We ran r2SCAN on α-AlLiO2 (600 K) and found that its lattice thermal conductivity κL of an individual 100 nm crystallite along the a axis is 12 W m-1 K-1, its intragrain lattice thermal conductivity along b for a grain size of 100 nm is 12 W m-1 K-1 and its intragranular κ_lat along the c axis (grain size 100 nm) is 4.4 W m-1 K-1. We ran r²SCAN+rVV10 on In2Se2Te [I4_1md, tetragonal] and found that its mean force-constant self-term for In is 137 N/m, its mean force-constant self-term for Te is 84 N/m and its mean force-constant self-term for Se is 118 N/m. When AgBaGe [Imm2, orthorhombic] is calculated with r2SCAN, the volume-normalized absorption cross section of a small nanosphere in water (400–700 nm) is 13 μm²/μm³ and the volume-normalized absorption cross section of a small nanosphere in water (700–1350 nm) is 3.6 μm²/μm³. When ErNi2P2 [I4/mmm, tetragonal] is calculated with r2SCAN, the imaginary part of the interband dielectric function at 0.5 eV is 13, the imaginary part of the interband dielectric function at 0.75 eV is 28, the imaginary part of the interband dielectric function at 1 eV is 29, the imaginary part of the interband dielectric function at 1.25 eV is 31, the imaginary part of the interband dielectric function at 1.5 eV is 19 and the imaginary part of the interband dielectric function at 2 eV is 12. We ran HSE06 on an Al antisite on the As site (AlAs) in zinc blende AlAs and found that its (+2/+1) CTL above the VBM is 0.27 eV, its (+2/+1) CTL below the CBM is 1.82 eV, its (+1/0) CTL above the VBM is 0.69 eV, its (+1/0) CTL below the CBM is 1.40 eV, its (0/-1) CTL above the VBM is 1.13 eV and its (0/-1) CTL below the CBM is 0.97 eV. When a random alloy of Pb0.745Sr0.255S [Fm-3m] is calculated with HSE06, the calculated E_gap with SO coupling is 1.32 eV and the calculated bowing parameter b of the energy gap is 3.89 eV. When ScS(100) deposited on WB(001) is calculated with r²SCAN+rVV10, the interfacial work of separation is 1.93 J/m^2, the shortest nearest-neighbor distance across the interface is 2.31 Å and the contact potential difference Φ(film) − Φ(substrate) is -1.90 eV. We ran r2SCAN on IrLa4Si [P2_1/m, monoclinic] and found that its formation energy per atom is -0.59 eV/atom.